Simulation summary

formula & symmetry & case & theory & remark & result \\
\hline
orthorhombic Ti$_4$CuO$_2$ & Cmcm & - & PBEsol+DMFT at 600 K with a fixed double counting, paramagnetic & - & DMFT bandgap E$_g$ in the PM phase 0.0 eV; m*/m$_{band}$ (DMFT) 1.25; coefficient of the T-linear electronic heat capacity per formula unit in DMFT 13.4 mJ/(mol K²); instantaneous local moment from dynamical mean-field theory 1.607 μ_B; DMFT persistent local moment 0.20 μ_B \\
tetragonal YTaGa & P4/nmm & - & r2SCAN meta-GGA & - & Fermi-level density of states g(E$_F$) in the presence of SOC 0.37 per eV per atom \\
B2 W$_{0.5}$Mo$_{0.5}$ & - & - & r2SCAN meta-GGA & - & bulk modulus 298 GPa \\
tetragonal SrSnP & P4/nmm & - & HSE06 + spin-orbit coupling & - & intrinsic Seebeck coefficient at room temperature -2 uV/K \\
cubic MoCo$_4$Pt & F-43m & - & r2SCAN meta-GGA & - & saturation magnetization 1.00 T; spin polarization at E$_F$ -52 % \\
Rh5AuAl4 & P4/mmm & - & r2SCAN meta-GGA & - & G-modulus 99.4 GPa; E 257 GPa; Poisson's ratio (μ) 0.29; crystal density 9.91 g cm⁻³; B 206 GPa; Ranganathan–Ostoja-Starzewski anisotropy index 0.07 \\
TlVO2F2 & P21/m & - & r2SCAN meta-GGA & - & volume per atom 16.1 Å³/atom \\
triclinic C$_3$H$_9$Li$_2$NO$_7$S & P-1 & - & r2SCAN+rVV10 & - & average Bader charge of Li 0.90 e; average Bader charge of C 0.67 e; average Bader charge of O -1.40 e; average Bader charge of N -1.14 e; average Bader charge of H 0.34 e; average Bader charge of S 4.08 e \\
monoclinic C$_{13}$H$_{11}$F$_6$N$_4$P & P2$_1$/m & - & r2SCAN+rVV10 & - & energy above the hull (EAH) 213 meV atom⁻¹; cohesive energy E$_c$ 4.99 eV/atom; crystal density 1.83 g cm⁻³ \\
monoclinic GeSi$_2$As$_3$ & C2/m & $\mathrm{V_{Ge}}$ defect & r2SCAN+rVV10 with HSE06 band edges & further charges may be stable & ZPL position for hole capture by a center of charge -1 0.81 eV; Franck–Condon relaxation energy on hole trapping by the -1 charge state 0.23 eV; average phonon energy ⟨ħω⟩ for hole trapping at a defect of charge -1 22 meV; Huang–Rhys factor (lower bound) for hole capture in the -1 charge state 10.5; ΔE$_b$ (classical, nonradiative hole capture, q = -1) 0.36 eV; emission peak energy for radiative hole capture in charge state -1 0.58 eV \\
tetragonal SrZnAsH & P4/nmm & - & r2SCAN meta-GGA & - & computed electronic band gap 0.97 eV \\
orthorhombic Fe$_3$GaGe$_2$ & Cmmm & - & r2SCAN+rVV10 & - & computed electronic band gap 0.00 eV \\
baddeleyite-structured zirconia (001)/iridium (001) interface & - & - & r2SCAN+rVV10 & this method failed a lab check: a work of adhesion's change between two substrates & interfacial cleavage energy 1.87 J/m2; work of adhesion W$_{ad}$ (at most 2γ_metal) 1.87 J/m2; contact angle (CA) 118 deg \\
tetragonal Mg$_6$VZnO$_8$ & P4/mmm & $\mathrm{Cl_{O}}$ defect (next to 2 Mg, 2 V and 2 Zn), with 6.25% chlorine & r2SCAN meta-GGA & doubtful: the moment doesn't fit the electron count, so bands are partly filled on this k-mesh & M$_{tot}$ per cell 6.227 μ_B; maximum site-projected spin moment 2.324 μ_B \\
MgIn2Te4 & I-4 & at 300 K & r2SCAN+rVV10 & - & lattice thermal conductivity along the a axis within a single 100 nm grain 1.6 W/m·K; intragrain lattice thermal conductivity along b for a grain size of 100 nm 1.6 W/m·K; lattice thermal conductivity along the c axis within a single 100 nm grain 1.9 W/m·K \\
Tl2MoOF5 & I4mm & - & r2SCAN+U+rVV10 & - & CBM effective mass 4.00 m₀ \\
F-43m ZnS(100) on I-42m Cu2HgGeS4(001) & - & - & r2SCAN+rVV10 & - & work of separation (WoS) 1.22 J/m2; minimum atom–atom distance between film and substrate 2.27 Å; interface dipole potential 0.698 eV \\
rhombohedral NaIrF$_6$ & R-3 & - & r2SCAN meta-GGA & - & G-modulus 8 GPa; E 20 GPa \\
tetragonal NdBi$_2$O$_4$I & P4/mmm & $\mathrm{Mg_{Nd}}$ defect & r2SCAN with HSE06 band edges & further charges may be stable; 4f levels left out & transition level (+/-) above E$_v$ 0.24 eV; transition level (+/-) below E$_c$ 1.80 eV \\
hexagonal ordered CaCuAs$_{0.5}$Sb$_{0.5}$ & P-6m2 & under biaxial strain of -2.4% in the (10-10) plane & MACE-MPA-0 (machine-learned potential) & - & lowest zone-center optical phonon frequency (negative if imaginary) 49.42 1/cm \\
cubic CoCu$_7$ & Fm-3m & - & r2SCAN meta-GGA & not the ground state; doubtful & formation enthalpy 0.06 eV/atom \\
BaAgSb & P63/mmc & - & DFT (PBEsol) & - & formation enthalpy -0.80 eV/atom \\
monoclinic Pd$_7$InBi$_2$As$_2$ & C2/m & - & r2SCAN meta-GGA & - & arsenic 4p occupation number per atom 3.4; barycentre of the filled part of the As 4p band referenced to the Fermi energy -3.76 eV \\
monoclinic CPONCl$_2$ & P2$_1$/c & - & r2SCAN+rVV10 & - & formation enthalpy -0.67 eV/atom \\